Ga3PtBa4 (Pmm2, No. 25)
functional: r²SCAN
ωp (E ∥ a): 3.1 eV
ħω_p,b: 2.3 eV
ħω_p,c: 1.6 eV

AcHIBr (R3m, No. 160)
functional: r2SCAN+rVV10
energy above hull (E_hull): 0.0 meV per atom
energy of cohesion: 3.97 eV atom⁻¹
volumetric mass density: 5.98 g cm⁻³
formation energy E_f calculated with spin–orbit coupling (SOC): -1.681 eV atom⁻¹

CuNb3 (P4/nmm, No. 129), spin-orbit: if heavy
functional: r2SCAN with the coupling to phonons
Sommerfeld coefficient γ (r2SCAN, SOC-corrected where applicable): 13.75 mJ/(mol K²)

CdZnS2 (Pmc21), S on Zn's site, in the growth that favours it most
functional: r2SCAN with HSE06 band edges
remark: further charges may be stable
charge-state +2 formation energy (EF at the VB maximum): 1.12 eV
charge-state +1 formation energy (EF at the VB maximum): 1.47 eV
charge-state 0 formation energy (EF at the VB maximum): 2.08 eV
charge-state -1 formation energy (EF at the VB maximum): 3.82 eV
charge-state -2 formation energy (EF at the VB maximum): 5.46 eV